First-principles data

- ML arsenene on a Rh (110) electrode: r2SCAN+rVV10 (remark: the sheet didn't stay whole) unrelaxed W<sub>sep</sub> 3.69 J/m2, interfacial spacing 1.83 Å, contact work function 4.57 eV
- Sr<sub>3</sub>YSe<sub>4</sub> (strontium yttrium selenide) (#65): r2SCAN+rVV10 4d-projected local density of states at the Fermi level per eV per strontium atom 0.28, 4d-projected local density of states at the Fermi level per eV per yttrium atom 0.95, 4p-projected local density of states at the Fermi level per eV per selenium atom 0.036
- Na<sub>2</sub>MnTiS<sub>4</sub> (sodium manganese titanium sulfide) (#10): HSE06 calculated E<sub>g</sub> (direct) 0.53 eV, calculated density 3.03 g/cc, energy relative to competing phases 21 meV atom⁻¹
- ZnInGaO<sub>4</sub> (zinc indium gallium oxide) (#63), Va<sub>Ga</sub><sup>×</sup>, gallium-rich environment: r²SCAN energy of formation with atoms fixed at their unrelaxed positions 9.77 eV, change in net magnetisation 3 μ_B
- Ca<sub>2</sub>GdTaO<sub>6</sub> (calcium gadolinium tantalum oxide) (#7): r²SCAN mean atomic volume 13.2 A^3/atom
- GaLa<sub>4</sub>Se<sub>2</sub>S (#10): r2SCAN+rVV10 CIELAB lightness L* 61, CIELAB red-green coordinate a* 5, b* value 8, CIELAB chroma 10
- ordered Ga<sub>0.6</sub>Al<sub>0.4</sub>Sb (#119): r²SCAN lowest zone-center optical phonon frequency (negative if imaginary) 47.36 1/cm, κ<sub>L</sub> perpendicular to c at 300 K 42.77 W/(m·K), orientation-averaged phonon thermal conductivity at 300 K for isotopically pure material 38.64 W/(m·K)
- orthorhombic Y<sub>3</sub>Ge<sub>5</sub> (001)/tetragonal ThOSe (001) stack: r2SCAN+rVV10 (remark: this method failed a lab check: work of separation) separation work 0.82 J/m2
- Ag<sub>2</sub>TcBr<sub>6</sub> (silver technetium bromide) (#148): r2SCAN+rVV10 nearest-neighbour Tc–Br distance 2.52 Å, nearest-neighbour Ag–Br distance 2.75 Å
- C<sub>12</sub>H<sub>10</sub>FN<sub>3</sub>O (#4): r2SCAN+rVV10 distance to the convex hull 362 meV atom⁻¹, cohesive energy E<sub>c</sub> 5.02 eV per atom, calculated density 1.50 g/cc
- La<sub>2</sub>MgZnSe<sub>5</sub> (lanthanum magnesium zinc selenide) (#36): r²SCAN effective e<sub>33</sub> along the optimum direction 0.25 C/m2, effective d<sub>33</sub> along the optimum direction 3.1 pC/N, highest piezoelectric d constant for shear deformation 4.4 pC/N, magnitude of the hydrostatic piezoelectric strain constant 2.8 pC/N, maximum longitudinal g coefficient 17.6 mV m/N, max. coupling kt² 0.4 %
- MoSi<sub>3</sub>C<sub>4</sub> (#42), Amm2 ordered phase: r²SCAN E<sub>form</sub> 0.14 eV per atom
- PNF<sub>2</sub> (#36): r2SCAN+rVV10 F-site V<sub>zz</sub> 17.3 ×10²¹ V/m², quadrupole asymmetry parameter for fluorine 0.02
- La<sub>3</sub>Ir<sub>2</sub>Ge<sub>7</sub> (lanthanum iridium germanide) (#65): r²SCAN reflectance trough wavelength 700 nm, minimum reflectance of the dip 52 %
- Rb<sub>2</sub>TlIrCl<sub>6</sub> (rubidium thallium iridium chloride) (#59): r2SCAN+rVV10 distance to the convex hull 37 meV atom⁻¹, cohesive energy E<sub>c</sub> 3.42 eV per atom, calculated density 4.42 g/cc, E<sub>form</sub> (SOC) -1.460 eV per atom
- In<sub>2</sub>TaBr<sub>6</sub> (indium tantalum bromide) (#2): r2SCAN+rVV10 shifted to the HSE06 gap real part of the refractive index at 589 nm with the electric field 7° off the a axis 2.21, principal refractive index at 589 nm (axis inclined 13° to c) 2.43, refractive index n at 40° from [010] (λ = 589 nm) 2.45